rhombohedral CdCN2(01-12) with a cubic Rb2TeCl6(110) overlayer was studied in r²SCAN+rVV10 with HSE06 band edges, where its hole barrier from the film into the substrate equals -1.49 eV and its electron barrier from the substrate into the film equals -2.01 eV.